Simulation summary

1. In2Ga3As4P (I-4m2): r2SCAN conventional cell volume (20 atoms) 488.9 Å³
2. In3NbS6 (C2/m): r2SCAN+rVV10 volume of the unit cell 449.4 Å³, number of formula units Z 2, volume per atom 22.47 Å³
3. Ag3BiTe4 (I-42m): HSE06 conventional cell volume 546.4 Å³, number of formula units Z 2, volume per atom 34.15 Å³
4. Nb6AlBi (Pm-3): LDA unit-cell volume 141.5 Å³, number of atoms in the cell 8, volume per atom 17.69 Å³